{"formula": "Nb3TeSe8", "sg": "C2/m", "xc": "r2SCAN+D3(BJ)", "mean distance from Te to its 4 nearest neighbours [Å]": 2.700, "mean distance from Nb to its 4 nearest neighbours [Å]": 2.588}